compound	space group	theory	remark	result
AgSc2PuO8	C2/m	DFT-r2SCAN	-	conventional cell volume (24 atoms) 306.2 Å³
Hf2NbAu	P4/mmm	PET-OMat-S (machine-learned potential)	-	conventional cell volume (Z = 1) 79.03 Å³
Ni3O4	Cmmm	r2SCAN+rVV10	not the ground state; doubtful	conventional cell volume (Z = 2) 129.8 Å³; volume per atom 9.272 Å³
InGaPAs	P3m1	DFT (LDA)	-	conventional cell volume 94.17 Å³; number of formula units Z 1; volume per atom 23.54 Å³
LaScTa2O8	P2	DFT-PBEsol	-	conventional cell volume 151.7 Å³; number of atoms in the cell 12
Tl3SeI	R-3	r2SCAN+rVV10	-	conventional cell volume (hexagonal axes) 1054 Å³; number of formula units Z 6
tin(IV) oxide	P4_2/nmc	DFT-PBE	doubtful	conventional cell volume 71.43 Å³; number of formula units Z 2
SrMgZnGe2	I-4m2	DFT-r2SCAN	-	conventional cell volume 216.9 Å³; number of atoms in the cell 10; volume per atom 21.69 Å³
Ti2Ni9Sb	P4/mmm	DFT-r2SCAN	-	conventional cell volume (12 atoms) 141.5 Å³
YNb3Fe8	P3m1	DFT-r2SCAN	-	conventional cell volume (12 atoms) 173.4 Å³
hexagonal close-packed platinum	-	DFT-PBEsol	-	conventional cell volume (2 atoms) 30.30 Å³
MgTi5	P-6m2	r2SCAN+D3(BJ)-ATM	-	conventional cell volume (Z = 1) 106.5 Å³; volume per atom 17.75 Å³
Ba3CaTi4O12	I4mm	DFT-r2SCAN	-	conventional cell volume (40 atoms) 512.0 Å³
W2SiC	Pmm2	DFT-HSE06	-	conventional cell volume (4 atoms) 51.81 Å³
sodium metaantimonite	C2/c	DFT-r2SCAN	-	conventional cell volume 247.1 Å³; number of atoms in the cell 16
Ga4GeS4	Pa-3	HSEsol	-	conventional cell volume (72 atoms) 1482 Å³; volume per atom 20.59 Å³
Hf2Fe2Ir2TlGa	P-4m2	DFT-PBEsol	-	conventional cell volume 242.5 Å³; number of formula units Z 2
TiAuIn	P-4m2	DFT-r2SCAN	-	conventional cell volume 1120 Å³; number of atoms in the cell 54; volume per atom 20.74 Å³
Ni2AlGe3	C222_1	DFT-r2SCAN	-	conventional cell volume (Z = 4) 343.4 Å³
Rb2PbMgCl6	Fm-3m	r2SCAN+rVV10	-	conventional cell volume 1179 Å³; number of formula units Z 4; volume per atom 29.47 Å³
CoAlGe	P4/nmm	DFT-PBEsol	-	conventional cell volume (6 atoms) 83.07 Å³
Ir4Cu	I4/m	r2SCAN+D3(BJ)	-	conventional cell volume (Z = 2) 136.0 Å³
La4RuCu2Au	Pmm2	r2SCAN+SOC	-	conventional cell volume 203.7 Å³; number of formula units Z 1
MgCd3S2TeSe	Cm	r2SCAN+D4	-	conventional cell volume 440.3 Å³; number of atoms in the cell 16
Tl3Ca2USe6	C2/m	r2SCAN+rVV10	-	conventional cell volume (Z = 2) 693.4 Å³
InGa3N2As2	Pm	MACE-MPA-0 (machine-learned potential)	-	conventional cell volume 146.9 Å³; number of formula units Z 1
rock-salt lithium iodide	-	PET-OMAD-S (machine-learned potential)	-	conventional cell volume (Z = 4) 205.2 Å³; volume per atom 25.65 Å³
LaCoAl6	P4/mmm	DFT-PBEsol	-	conventional cell volume (Z = 1) 146.0 Å³
wurtzite InN	P63mc	DFT-PBEsol	-	conventional cell volume 62.00 Å³; number of atoms in the cell 4
Cd2Hg5Se7	R3m	Stillinger-Weber (force field)	-	conventional cell volume (hexagonal axes) 1177 Å³; number of formula units Z 3; volume per atom 28.01 Å³
BaMg4AuZn2	R-3m	DFT-r2SCAN	-	conventional cell volume (hexagonal axes) 580.1 Å³; number of formula units Z 3; volume per atom 24.17 Å³
AgSn2Te3	Immm	DFT-r2SCAN	-	conventional cell volume (12 atoms) 350.3 Å³